Crystal & Space group & Method & Remark & Result \\
\hline
Tl(0001)/corundum-type Ga$_2$O$_3$(01$\bar{1}$2) & - & r2SCAN+rVV10 & this method failed a lab check: a work of adhesion's change between two substrates & ideal work of separation (W$_{sep}$) 0.670 J/m^2; adhesion work (no more than twice the surface energy of the metal) 0.668 J/m^2; equilibrium wetting angle θ$_{eq}$ 64.9 degrees \\
MoVS$_4$ & No. 6 & SCAN+rVV10 & - & electronic density of states near the Fermi level (within about 0.2 eV) 0.432 states/eV per atom \\